PbCd2ZnSe4 (space group Pm) by PBEsol => unit cell volume (Z = 1) 221.0 Å³